ZnCu2S3 (Cc)
functional: DFT (r2SCAN)
cell volume V (Z = 4): 431.8 Å³
volume per atom: 17.99 Å³

Fe2CdSrO5 (Cc)
functional: r2SCAN+U
unit cell volume: 463.3 Å³
number of formula units Z: 4
volume per atom: 12.87 Å³

SnSi4C5 (P3m1)
functional: GFN1-xTB (tight binding)
unit-cell volume: 116.5 Å³
number of atoms in the cell: 10

AlB2N3 (C2/m)
functional: rev-vdW-DF2
volume of the unit cell: 247.9 Å³
number of atoms in the cell: 24

monoclinic WO2 (P21/c)
functional: hybrid DFT (HSE06)
unit cell volume (Z = 4): 132.0 Å³

BiPS4 (I-4)
functional: DFT (PBEsol)
cell volume (12 atoms): 277.3 Å³

Mg2CaN2O8 (P-3)
functional: optPBE-vdW
cell volume V (13 atoms): 158.8 Å³

Ga2CuV (P4/mmm)
functional: DFT (r2SCAN)
volume of the conventional unit cell: 53.44 Å³
number of atoms in the cell: 4
volume per atom: 13.36 Å³